According to r2SCAN, NiPd8V2 in C2/m, no. 12 has an ω_p of 3.21 eV, a √⟨v_F²⟩ of 2.98 ×10⁵ m/s, a ρλ of 16.4 ×10⁻¹⁶ Ω m², a minimum unscreened plasma frequency of 3.02 eV, a largest principal value of ω_p of 3.52 eV and a resistivity × MFP along the best axis of 14.0 ×10⁻¹⁶ Ω m².
At the r2SCAN level, Au3Ca4Pd in Pmm2, no. 25 shows an absorptive part of the interband relative permittivity at 0.5 eV of 38, an absorptive part of the interband relative permittivity at 0.75 eV of 24, an absorptive part of the interband relative permittivity at 1 eV of 22, an absorptive part of the interband relative permittivity at 1.25 eV of 17, an absorptive part of the interband relative permittivity at 1.5 eV of 13 and an absorptive part of the interband relative permittivity at 2 eV of 12.
At the r2SCAN+rVV10 level, AuIr2La6Te3 in C2/m, no. 12 shows a 5d orbital population per Au atom (occupied states) of 9.6, a normalized first moment of the occupied Au 5d projected density of states about E_F of -5.21 eV, a 5s orbital population per Te atom (occupied states) of 1.6, a normalized first moment of the occupied Te 5s projected density of states about E_F of -11.38 eV, a 5p orbital population per Te atom (occupied states) of 4.5 and a normalized first moment of the occupied Te 5p projected density of states about E_F of -3.03 eV.
At the r2SCAN level, Al4CdP4Te in R3m, no. 160 (+2% uniaxial strain along [11-20]) shows an E_strain of 3.041 meV per atom and a uniaxial normal stress (compression negative) of 2.116 GPa.
According to r2SCAN, AlGaPt2Y in I-4m2, no. 119 has a D(E_F) with spin-orbit interaction of 0.52 per eV per atom.
At the r2SCAN level, C49-titanium disilicide shows a TCR at 300 K of 0.44 % per K, a ρ(77 K) of 1.0 uOhm cm, an electrical resistivity ρ at 300 K of a 8 nm wire oriented along the most favourable of the three axes of 32 uOhm cm, a current-weighted MFP at 300 K of 14 nm, a Drude scattering time τ at 300 K of 26 fs and a κ_e (Wiedemann–Franz, 300 K) of 43 W/m·K.
According to r2SCAN+U, Au2CuFeO6 in C2/c, no. 15 has a formation energy relative to the convex hull of 104 meV per atom, a ρ_calc of 8.74 g cm⁻³ and a formation energy with SOC of -0.643 eV/atom.
At the r2SCAN level, K2HfTeO6 in Fm-3m shows a pressure derivative of the band gap of 64.2 meV/GPa, a calculated hydrostatic deformation potential of the gap (dE_g/dlnV) of -11.2 eV, a calculated hydrostatic deformation potential of the lowest direct gap (dE/d ln V) of -11.3 eV and a B of 175 GPa.